DFT results

| Crystal | Space group | Method | Remark | Result |
|---|---|---|---|---|
| V₂W₂O₉ | R3̄c | r²SCAN | the magnetic order is undecided | largest atom-resolved magnetic moment 1.34 Bohr magnetons; saturation magnetization 0.34 T; FM stabilisation energy against the most favourable competing order 3 meV per magnetic atom |
| Mg₂CrBi | P1̄ | r2SCAN+rVV10 | - | largest atom-resolved magnetic moment 3.34 Bohr magnetons; saturation magnetization 0.00 T; modulus of the electron spin polarization P(EF) 4 % |